Computed values

[r2SCAN+rVV10] CsAuTiSe₃ [Cmcm]: density = 6.50 g/cm3, cohesive energy of the solid = 3.91 eV per atom, density of states at the Fermi level = 0.143 per eV per atom